Computed values

Nb₇BaO₉ (P4/mmm, #123); DFT-r2SCAN; cell volume V 219.6 Å³; number of formula units Z 1
Ag₄PdBa₇ (Cm, #8); DFT-r2SCAN; cell volume V (Z = 2) 1014 Å³